{"compound": "BaHfN₂", "space_group": "#122", "method": "r2SCAN", "heat of formation [eV per atom]": -1.51}
{"compound": "Na₂SnZrSe₂S₂", "space_group": "#10", "method": "AM05", "heat of formation [eV per atom]": -1.08}
{"compound": "OsSbSe", "space_group": "#14", "method": "r²SCAN+rVV10", "heat of formation [eV per atom]": -0.25}
{"compound": "CeCuSn", "space_group": "#186", "method": "r2SCAN", "heat of formation [eV per atom]": -0.61}
{"compound": "Rb₂CrSe₃", "space_group": "#63", "method": "r²SCAN+rVV10", "heat of formation [eV per atom]": -1.03}
{"compound": "hexagonal Ni₃Sn", "method": "r2SCAN", "heat of formation [eV per atom]": -0.12, "measured": "formation enthalpy = -99.6 kJ/mol (LT, 298 K, nominal composition Ni0.74Sn0.26, tin solution calorimetry)"}
{"compound": "HfV₃Ga₂C₂", "space_group": "#156", "method": "RPA@r²SCAN", "heat of formation [eV per atom]": -0.56}
{"compound": "Co₂SnGe", "space_group": "#14", "method": "r2SCAN", "heat of formation [eV per atom]": 0.03}
{"compound": "La₃Te₄", "space_group": "#220", "method": "MS2", "heat of formation [eV per atom]": -1.70}
{"compound": "SrNiF₅", "space_group": "#19", "method": "r²SCAN+U", "heat of formation [eV per atom]": -2.93}
{"compound": "SnF₄", "space_group": "#139", "method": "LDA", "heat of formation [eV per atom]": -2.57, "measured": "formation enthalpy = -1188 kJ/mol (298.15 K)"}
{"compound": "starovaite (KCu₅V₃O₁₃)", "method": "r²SCAN+U", "heat of formation [eV per atom]": -1.67}
{"compound": "MnPo", "space_group": "P4/nmm", "method": "r²SCAN+rVV10", "heat of formation [eV per atom]": -0.34}
{"compound": "Cs₆BeBi₂Te", "space_group": "#166", "method": "r²SCAN+rVV10", "heat of formation [eV per atom]": -0.67}
{"compound": "Ti2Pt3", "space_group": "C2/m", "method": "LDA", "remark": "doubtful: it includes the strain energy of another functional's geometry", "heat of formation [eV per atom]": -0.92}
{"compound": "Tl2Cr2SnS6", "space_group": "P-31m", "method": "r2SCAN", "heat of formation [eV per atom]": -0.78}
{"compound": "Mn₃(SeO₃)₄", "space_group": "#2", "method": "r²SCAN+U+rVV10", "heat of formation [eV per atom]": -1.29}
{"compound": "Ba6SnO8", "space_group": "Fm-3m", "method": "WC", "heat of formation [eV per atom]": -2.56}
{"compound": "Ni₂Ge", "space_group": "#11", "method": "r2SCAN", "heat of formation [eV per atom]": -0.24, "measured": "Ni2Ge (Pnma): formation enthalpy = -111 kJ/mol, or -0.383 eV/atom"}
{"compound": "Y₂Ag₂Te", "space_group": "#187", "method": "MACE-MPA-0 (machine-learned potential)", "heat of formation [eV per atom]": -0.67}
{"compound": "TiTa₄Fe₅", "space_group": "#123", "method": "r2SCAN", "heat of formation [eV per atom]": -0.08}
{"compound": "Mg₃ZnO₄", "space_group": "#65", "method": "r2SCAN", "heat of formation [eV per atom]": -2.62}
{"compound": "Ni₃Pt₁₃Cu₂", "space_group": "#65", "method": "r2SCAN", "heat of formation [eV per atom]": -0.11}
{"compound": "PaNi₃", "space_group": "#194", "method": "r2SCAN", "heat of formation [eV per atom]": -0.37}